DFT results

Ba2UCu2As4 (C2/m, monoclinic) | r2SCAN+rVV10 | Cu quadrupolar coupling constant CQ (absolute value) 11.7 MHz | highest NQR transition frequency for Cu 5.90 MHz